Compound  Space group  Method  Result
hexagonal Ca5Ga2Al3Sn  P-6m2, No. 187  r²SCAN  unscreened free-carrier plasma energy ħω_p 2.44 eV; minimum principal-axis bare plasma energy ħω_p,min 2.33 eV; energy of the lowest-lying plasmon 12.54 eV; localized surface plasmon resonance quality factor −ε_1/ε_2 at 633 nm 0.02; solar absorptance α_s (opaque) 45 %; VLT (10 nm film) 21 %
monoclinic ScPd4Cu  C2/m, No. 12  r²SCAN  unscreened free-carrier plasma energy ħω_p 4.38 eV; minimum principal-axis bare plasma energy ħω_p,min 3.47 eV; energy of the lowest-lying plasmon 8.59 eV; solar absorptance α_s (opaque) 41 %; VLT (10 nm film) 20 %; hyperbolic bandwidth 0.00 eV